Simulation summary

YNdNa2Se4 [P2/m, monoclinic] | r2SCAN+rVV10 | average electron effective mass: 0.54 mₑ
ditellurium pentoxide [P21, monoclinic] | r2SCAN+rVV10 | average electron effective mass: 1.07 mₑ
CrV2P3O12 [C2/c, monoclinic] | r2SCAN+U | average electron effective mass: 20.00 mₑ
Ba4AgAuO4F2 [C2/m] | PBEsol (remark: doubtful) | average electron effective mass: 0.89 mₑ
CaMn3O13P3 [P21/m, monoclinic] | r2SCAN+U | average electron effective mass: 1.70 mₑ
Rb2KAu3Sb2 [R-3m] | r2SCAN | average electron effective mass: 0.36 mₑ
In2GeTe [I-42d, tetragonal] | r2SCAN+rVV10 | average electron effective mass: 0.03 mₑ
TlRhBr6 [C2/m] | r2SCAN+rVV10 | average electron effective mass: 1.30 mₑ